Simulation summary

- ScZnSn (space group Cmcm): PET-MAD-S 1.6 (machine-learned potential) atomic volume 19.7 A^3/atom
- cesium hexafluorozirconate (Cs$_{2}$ZrF$_{6}$) (space group P$\bar{3}$m1, no. 164): MN15-L calculated smallest direct gap 7.792 eV
- barium tantalum oxynitride (BaTaO$_{2}$N) (space group P4/mmm, no. 123): r²SCAN nitrogen 2p occupation number per atom 4.4, occupied N 2p band center relative to the valence band maximum -1.75 eV
- AgLaSi$_{2}$ (space group Cmcm, no. 63): r²SCAN (remark: metallic, and in good metals electrons carry most of the heat) Pugh's ratio B/G 1.61, longitudinal speed of sound 5.25 km s⁻¹, v$_{t}$ 3.06 km s⁻¹, mean sound velocity v$_{m}$ 3.39 km s⁻¹, θ$_{D}$ 369 K, glass limit of κ$_{lat}$ 0.85 W/m·K
- Rb2TlInBr4 (space group P2/m): HSE06 calculated electronic band gap 3.52 eV
- CuSc$_{6}$Se$_{5}$ (space group C2/m, no. 12): r²SCAN bulk modulus 79 GPa
- copper aluminum telluride (CuAlTe$_{2}$) (space group I$\bar{4}$2d, no. 122): GGA-PBEsol D$_{calc}$ 5.35 g/cm^3, energy above the convex hull of competing phases -28 meV per atom [observed: density = 5.5 g/cm³ (chalcopyrite)]
- BaSb$_{2}$Zn (space group I4/mmm, no. 139): r²SCAN+rVV10 antimony 5p occupation number per atom 4.2, DOS-weighted average of E − E$_{F}$ over occupied Sb 5p states -2.38 eV
- C$_{8}$H$_{7}$NO$_{2}$ (space group P2$_{1}$, no. 4): GW (G₀W₀@r²SCAN) calculated electronic band gap 4.59 eV
- Zr3SnP (space group Cmcm): r²SCAN average partial charge on zirconium by Bader partitioning 1.25 e, average partial charge on tin by Bader partitioning -1.69 e, average partial charge on phosphorus by Bader partitioning -2.06 e
- Bi$_{3}$O$_{32}$V$_{16}$ (space group P1, no. 1): r²SCAN+U bulk modulus 151 GPa
- C$_{10}$H$_{10}$ClNO$_{4}$ (space group P2$_{1}$/m, no. 11): r²SCAN+rVV10 single-crystal elastic constant C44 8.2 GPa, single-crystal elastic constant C55 6.0 GPa, single-crystal elastic constant C66 6.0 GPa, single-crystal elastic constant C15 1.2 GPa, single-crystal elastic constant C25 3.4 GPa, single-crystal elastic constant C35 2.9 GPa
- Ba$_{2}$NRhZn (space group P2$_{1}$/m, no. 11): r²SCAN+rVV10 electric field gradient V$_{zz}$ at Rh -2.83 ×10²¹ V/m², (V$_{xx}$ − V$_{yy}$)/V$_{zz}$ at the Rh site 0.04, electric field gradient V$_{zz}$ at Zn -9.77 ×10²¹ V/m², (V$_{xx}$ − V$_{yy}$)/V$_{zz}$ at the Zn site 0.74, magnitude of the Zn quadrupole coupling constant 28.8 MHz, highest zero-field quadrupole resonance frequency of the Zn nuclei 7.96 MHz
- AlRh$_{5}$Ti$_{4}$ (space group P4/mmm, no. 123): r²SCAN ρλ product along the least favorable axis 10.2 ×10⁻¹⁶ Ω m²
- AlBa$_{2}$PPt$_{6}$ (space group R$\bar{3}$m, no. 166): r²SCAN 450 nm reflectance 50 %, 550 nm reflectance 49 %, 633 nm reflectance 48 %, 650 nm reflectance 48 %
- BiSc6Se5 (space group C2/m): r²SCAN orbital-resolved DOS at E$_{F}$ for Bi 6s (eV⁻¹ per Bi atom) 0.005, orbital-resolved DOS at E$_{F}$ for Bi 6p (eV⁻¹ per Bi atom) 0.15, orbital-resolved DOS at E$_{F}$ for Sc 3d (eV⁻¹ per Sc atom) 0.93, orbital-resolved DOS at E$_{F}$ for Se 4p (eV⁻¹ per Se atom) 0.054